At the r²SCAN level, Ni3Fe3P2 in C2 shows a formation energy of -0.36 eV/atom. At the r²SCAN+U level, ZnFeGeO4 in P4122 shows a formation energy of -1.76 eV/atom. According to PET-MAD-S 1.6 (machine-learned potential), GaTi2C in R-3m has a lowest optical phonon at the zone centre (negative if imaginary) of 136.4 cm⁻¹. At the PBE0 level, interstitial Cu in α-Al2O3 in R-3c (remark: the host may rearrange around Cu_i(-1)) shows a transition level above valence band (+1/-1) of 7.62 eV.